## Sc2W3N6 in P63/mcm
r2SCAN results
cell volume V: 237.4 Å³
number of atoms in the cell: 22

## PtNiTa in #107
r2SCAN results
unit cell volume: 87.60 Å³
number of formula units Z: 2

## PtRh3Mn in #11
PET-OMat-S (machine-learned potential) results
remark: not the ground state
cell volume V: 137.9 Å³
number of formula units Z: 2

## AuCl3 (auric chloride) in #14
rev-vdW-DF2 results
unit cell volume: 414.6 Å³
number of formula units Z: 4

## Cu4CdBaO6 in #12
r2SCAN results
unit cell volume: 320.6 Å³
number of formula units Z: 2
volume per atom: 13.36 Å³

## Pt7Nb6 in #166
PET-OMat-S (machine-learned potential) results
unit cell volume (hexagonal axes): 662.7 Å³
number of atoms in the cell: 39

## rutile GeO2 in P42/mnm
PET-OMat-S (machine-learned potential) results
volume of the unit cell (Z = 2): 58.56 Å³

## Pd2ZrMg in #65
PET-OMAD-S (machine-learned potential) results
volume of the conventional unit cell: 273.9 Å³
number of atoms in the cell: 16
volume per atom: 17.12 Å³

## Al4PtPd11 in #38
PBEsol results
cell volume V (Z = 2): 457.7 Å³

## AlCu2LiS4 in #82
r2SCAN results
cell volume V: 297.4 Å³
number of formula units Z: 2
volume per atom: 18.59 Å³

## Cd2SeS in #65
B1WC results
unit-cell volume: 442.1 Å³
number of formula units Z: 4
volume per atom: 27.63 Å³

## In3Sr9N2 in #164
r2SCAN results
unit cell volume: 459.9 Å³
number of formula units Z: 1
volume per atom: 32.85 Å³

## RbVO8P2 in #14
r2SCAN results
unit cell volume (48 atoms): 708.0 Å³

## ZrSiTe in P4/nmm
r2SCAN results
cell volume V (6 atoms): 139.7 Å³
volume per atom: 23.28 Å³

## C17H22O5S in #1
rVV10 results
unit cell volume (45 atoms): 397.9 Å³

## Rh3AlCo2S8 in #212
r²SCAN+rVV10 results
conventional cell volume (Z = 4): 945.3 Å³

## Cu3S2 in #113
PBEsol results
unit cell volume (Z = 2): 148.6 Å³
volume per atom: 14.86 Å³

## Pt2Mo in #139
SCAN results
unit-cell volume (6 atoms): 90.38 Å³

## ZnMg6S7 in #166
PBEsol results
cell volume (hexagonal axes, Z = 3): 719.8 Å³

## ZrSc3 in #187
r2SCAN results
volume of the conventional unit cell: 97.89 Å³
number of formula units Z: 1

## TcNbB in #63
r2SCAN results
unit-cell volume (Z = 4): 148.7 Å³

## L12 Co3Nb in #221
r2SCAN results
volume of the unit cell: 46.72 Å³
number of atoms in the cell: 4
volume per atom: 11.68 Å³

## MoVSe4 in P-6m2
r²SCAN+D3(BJ) results
unit-cell volume: 122.4 Å³
number of formula units Z: 1
volume per atom: 20.40 Å³

## ZrLi2K2O4 in #12
r2SCAN results
cell volume (18 atoms): 232.7 Å³